Calculated properties

## La2Ni2Te in P-6m2
r²SCAN+rVV10 results
mean Bader charge (La): 1.48 e
mean Bader charge (Ni): -0.86 e
mean Bader charge (Te): -1.25 e

## YSc2Zr in Amm2
r2SCAN meta-GGA results
states at the Fermi level per eV per atom of its element (Y 4d): 1.09
states at the Fermi level per eV per atom of its element (Sc 3d): 1.11
states at the Fermi level per eV per atom of its element (Zr 4d): 1.22

## MgAgZnGa2 in Cmcm, #63
r2SCAN meta-GGA results
elastic constant (C44): 32.4 GPa
elastic constant (C55): 12.0 GPa
elastic constant (C66): 19.2 GPa

## Yb3Re2O10 in C2/m, #12
r2SCAN meta-GGA results
electrons per atom (filled shells, O 2p): 4.8
band centre from the Fermi level (filled shells, O 2p): -4.50 eV

## hafnium trisulfide in P2_1/m, #11, Au on the S site (site 1 of 3), 1/24 substitution
HSE06+D3(BJ) results
calculated gap between filled and empty levels: 0.000 eV

## V44Bi in I4/mmm, #139
a learned potential, on a structure that the potential relaxed and DFT didn't results
volume by a learned potential, on a structure that it relaxed and DFT didn't: 13.84 Å³ per atom
formation energy by a learned potential, on a structure that it relaxed and DFT didn't: 0.001 eV per atom
energy above rivals by a learned potential, on a structure that it relaxed and DFT didn't: 1 meV per atom

## NiPt4Zn3 in I4/mmm
r2SCAN meta-GGA results
volume: 13.9 Å³/atom

## FeNi3(111) on InF3(0001)
r²SCAN+rVV10 results
remark: this method failed a lab check: work of separation
work of separation: 0.86 J/m²

## I-42d CuInS2(110) on F-43m AlP(110)
r²SCAN+rVV10 results
valence offset (film less substrate): 0.70 eV

## TaNiB in P-62m, #189
r2SCAN meta-GGA results
net moment: 0.00 μB/atom

## RbK2RuO4 in I-4, #82
r2SCAN meta-GGA results
volume: 20.3 Å³/atom

## Ba4Sb6O19 in I23, Sb vacancy
HSE06 hybrid DFT results
transition level above valence band (-1/-3): 1.69 eV
transition level below conduction band (-1/-3): 1.09 eV
transition level above valence band (-3/-5): 2.55 eV
transition level below conduction band (-3/-5): 0.23 eV

## diaspore (AlO(OH)) in Pnma, at 600 K
r2SCAN meta-GGA results
cubic forces at classical thermal displacements percent of harmonic: 19
four phonon percent of heat carrying phonons scattering: 9
tunnelling percent of conductivity: 7

## BaCu2O4 in Cmmm, #65, temperature: 300
Boltzmann equation in r²SCAN+U results
mean lattice thermal conductivity at 300 K by the Boltzmann equation in r2SCAN+U: 11.77 W/(m K)
lattice thermal conductivity in r2SCAN+U at 300 K in the worst direction: 4.29 W/(m K)
ratio of the lattice thermal conductivity in r2SCAN+U at 300 K in the best direction to that in the worst: 5.9
mean width of the phonons, as a share of their frequency, in r2SCAN+U at 300 K: 1.6 %
share of the lattice thermal conductivity that is tunnelling between modes at 300 K by the Boltzmann equation in r2SCAN+U: 2.35 %

## LaIrPdSb2 in P4/nmm, #129
SevenNet-0 (machine-learned potential) results
elastic constant C44: 8.64 GPa
Poisson's ratio (Hill average): 0.447
longitudinal speed of sound in a polycrystal: 3.664 km/s
transverse speed of sound in a polycrystal: 1.139 km/s
elastic Debye temperature: 136.3 K

## InSbTe3 in R3m, #160
r²SCAN + SOC results
remark: The undoped crystal's own electrons and holes change the coefficient by 10 μV/K or more up to 10¹⁹ per cm³ at 300 K, up to 10²⁰ at 600 K and up to 10²⁰ at 900 K, and the second set's often at heavier doping and lower temperature too. Those values, of which some even have their sign reversed, hang on the overlap, and on giving electrons and holes the same relaxation time. r2SCAN can close a real gap. HSE06 gives these bands a gap of 0.12 eV
undoped conductivity over relaxation time (a, 300 K): 2.7 ×10¹⁸ per Ω m s
undoped conductivity over relaxation time (a, 600 K): 6.6 ×10¹⁸ per Ω m s
undoped conductivity over relaxation time (a, 900 K): 13 ×10¹⁸ per Ω m s
undoped conductivity over relaxation time (c, 300 K): 2.7 ×10¹⁸ per Ω m s
undoped conductivity over relaxation time (c, 600 K): 6.2 ×10¹⁸ per Ω m s
undoped conductivity over relaxation time (c, 900 K): 11 ×10¹⁸ per Ω m s